Computed values

According to r2SCAN meta-GGA, LaInS2 (space group R-3m) has a Debye temperature from elastic constants of 226.2 K. According to r2SCAN meta-GGA, KGaSe2 (space group C2/c) has a Debye temperature from elastic constants of 166.7 K. At the SOGGA11 level, NaICl2 (space group P6_3/mmc) shows a Debye temperature from elastic constants of 136.7 K. According to DFT (PBEsol), ordered MgP0.5As1.5 (space group Cmc2_1) has a Debye temperature from elastic constants of 259.0 K. According to DFT (PBEsol), BaIr2Ga5 (space group Immm) (cell parameters taken from BaNi2Ga5) has a Debye temperature from elastic constants of 251.7 K. At the PET-OMat-S (machine-learned potential) level, CrCoNi6 (space group I4/mmm) shows a Debye temperature from elastic constants of 486.9 K. At the DFT-LDA level, Pb2ZrO2Se2 (space group I4/mmm) shows a Debye temperature from elastic constants of 301.0 K. At the DFT (PBEsol) level, Nb3Ru2Mo3 (space group Immm) shows a Debye temperature from elastic constants of 344.3 K. According to DFT (PBEsol), Li2CdI4 (space group I-42m) has a Debye temperature from elastic constants of 105.2 K. According to BEEF-vdW, ordered Mg0.75Cd0.25O (space group P-6m2) has a Debye temperature from elastic constants of 460.7 K. At the DFT (PBEsol) level, BaCuSn (space group P-6m2) shows a Debye temperature from elastic constants of 171.4 K. At the r2SCAN meta-GGA level, Ag4Au5Cu (space group P2/m) shows a Debye temperature from elastic constants of 152.0 K.